First-principles data

crystal	symmetry	theory	result
NbSiSe	P4/nmm	PBEsol+DMFT	electronic heat capacity coefficient γ 3.291 mJ/(mol K²)
Ag₁₃Al₂	P1̄, No. 2	DFT-r2SCAN	energy above hull 21 meV/atom; cohesive energy 2.99 eV/atom; states at Fermi level 0.26 per eV per atom; unenhanced Sommerfeld coefficient 9.2 mJ/(mol K²); density 9.50 g/cm³
BaCu₂F₈	C2, No. 5	DFT-r2SCAN	isochoric heat capacity (50 K) 65 J/(mol K); isochoric heat capacity (100 K) 128 J/(mol K); isochoric heat capacity (200 K) 196 J/(mol K); isochoric heat capacity (298 K) 229 J/(mol K); isochoric heat capacity (600 K) 261 J/(mol K); isochoric heat capacity (1000 K) 270 J/(mol K)
YV₄Fe₈	I4/mmm, No. 139	DFT-r2SCAN	energy above hull 79 meV/atom; cohesive energy 4.66 eV/atom; states at Fermi level 0.54 per eV per atom; unenhanced Sommerfeld coefficient 16.4 mJ/(mol K²); density 6.97 g/cm³
Pd3Se	Immm	DFT-r2SCAN	energy above hull 117 meV/atom; cohesive energy 3.80 eV/atom; states at Fermi level 0.73 per eV per atom; unenhanced Sommerfeld coefficient 6.88 mJ/(mol K²); density 10.49 g/cm³
Li₃CdSi	Cmcm, No. 63	DFT-r2SCAN	energy above hull 0.0 meV/atom; cohesive energy 2.36 eV/atom; states at Fermi level 0.17 per eV per atom; unenhanced Sommerfeld coefficient 2.05 mJ/(mol K²); density 3.39 g/cm³
Ca6Mg3Al	P21/m	DFT-r2SCAN	energy above hull 51 meV/atom; cohesive energy 2.20 eV/atom; states at Fermi level 0.74 per eV per atom; unenhanced Sommerfeld coefficient 17.4 mJ/(mol K²); density 1.76 g/cm³
ErCoC₂	Amm2, No. 38	DFT-r2SCAN	vibrational entropy (50 K) 6.0 J/(mol K); vibrational entropy (100 K) 22.4 J/(mol K); vibrational entropy (200 K) 54.8 J/(mol K); vibrational entropy (298 K) 81.2 J/(mol K); vibrational entropy (600 K) 138.8 J/(mol K); vibrational entropy (1000 K) 186.0 J/(mol K)